calcium orthostannate (space group Pbam), +1% (100) biaxial strain | DFT (PBEsol) | energy relative to the unstrained cell 1.923 meV/atom | mean in-plane stress, positive in tension 2.538 GPa
PrGa6 (space group P4/nbm) | DFT (r2SCAN) | permittivity at 633 nm (ε1) 1.5 | permittivity at 633 nm (ε2) 37
CsPrTiSe4 (space group P21/m) | r²SCAN+rVV10 (remark: 4f levels left out) | energy above hull 9 meV/atom | density 4.71 g/cm³
Sc2NiOs3 (space group R-3m) | r²SCAN, at 300 K with vibrations | volume at 300 K with vibrations by r2SCAN 15.89 Å³ per atom
BaAu2Zn4 (space group Pnma) | DFT (r2SCAN) | mean Bader charge (Ba) 1.30 e | mean Bader charge (Au) -1.08 e | mean Bader charge (Zn) 0.22 e
monoclinic BiVO4(11-1) with a trigonal La2O3(0001) overlayer | r²SCAN+rVV10 | work of separation 0.712 J/m² | shortest distance across 2.15 Å | interface dipole -0.123 eV
CaZnSi (space group P63/mmc) | r²SCAN with spin–orbit coupling (remark: The undoped crystal's own electrons and holes change the coefficient by 10 μV/K or more up to 10²⁰ per cm³ at 300 K, up to 10²⁰ at 600 K and up to 10²⁰ at 900 K, and the second set's often at heavier doping and lower temperature too. Those values, of which some even have their sign reversed, hang on the overlap, and on giving electrons and holes the same relaxation time. r2SCAN can close a real gap. HSE06 gives these bands no gap) | undoped Seebeck coefficient with scattering by density of states (300 K) 76 μV/K | undoped Seebeck coefficient with scattering by density of states (600 K) 88 μV/K | undoped Seebeck coefficient with scattering by density of states (900 K) 72 μV/K
Rb3H2I3 (space group P-1) | r²SCAN+rVV10 | volume 35.8 Å³/atom